r2SCAN+rVV10 run on Br7Rb (R-3m) finished: density = 3.78 g/cm³, cohesive energy = 1.89 eV/atom
r2SCAN+U run on Co3Na4O10Ti2 (P-1) finished: density = 4.37 g/cm³, energy above competing phases = 63 meV/atom
PBE run on UNI (P4/nmm) finished: density = 7.92 g/cm³, energy above competing phases = -162 meV/atom, cohesive energy = 5.59 eV/atom, states at Fermi level = 1.15 per eV per atom
r2SCAN+rVV10 run on ilmenite NaSbO3 (R-3) finished: density = 5.01 g/cm³, cohesive energy = 4.33 eV/atom [observed: density = 4.95 g/cm³ (brizziite, calculated from X-ray cell)]
r2SCAN+rVV10 run on CsGaI3 (P-3m1) finished: density = 4.46 g/cm³, cohesive energy = 2.72 eV/atom
r2SCAN run on Be2Ir2La (I4/mmm) finished: density = 11.21 g/cm³, cohesive energy = 5.70 eV/atom, states at Fermi level = 0.34 per eV per atom
r2SCAN+rVV10 run on CaIO2Sb (P2_1/m) finished: density = 4.89 g/cm³, cohesive energy = 4.47 eV/atom
r2SCAN run on AuNiSr4 (P2_1/c) finished: density = 4.47 g/cm³, energy above competing phases = 44 meV/atom, cohesive energy = 2.81 eV/atom, states at Fermi level = 0.69 per eV per atom
r2SCAN run on CeIrGa (P-62m) finished: density = 11.42 g/cm³, cohesive energy = 5.54 eV/atom, states at Fermi level = 1.05 per eV per atom
r2SCAN run on CuLaO3 (Pnma) finished: density = 6.59 g/cm³, energy above competing phases = 52 meV/atom, cohesive energy = 5.48 eV/atom
PBEsol run on CaGe2Pd2 (I4/mmm) finished: density = 7.18 g/cm³, states at Fermi level = 0.52 per eV per atom
r2SCAN+D4 run on SeOBr2 (selenium oxybromide) (P-1) finished: density = 3.63 g/cm³, energy above competing phases = 30 meV/atom [observed: SeOBr2 (phase not stated): density = 3.38 g/cm³ (298 K)]
r2SCAN+rVV10 run on KP2Re (P6_3/mmc) finished: density = 6.29 g/cm³, energy above competing phases = 92 meV/atom, cohesive energy = 4.39 eV/atom
r2SCAN run on Na4Mg2Bi2Sb3 (P4/nmm) finished: density = 4.94 g/cm³, energy above competing phases = 64 meV/atom, cohesive energy = 2.26 eV/atom, states at Fermi level = 0.34 per eV per atom
r2SCAN run on InMn2Ni4Sn (I4_1/amd) finished: density = 8.80 g/cm³, energy above competing phases = 28 meV/atom, cohesive energy = 4.07 eV/atom, states at Fermi level = 0.60 per eV per atom
r2SCAN run on AgTiF5 (C2) finished: density = 3.79 g/cm³, cohesive energy = 4.65 eV/atom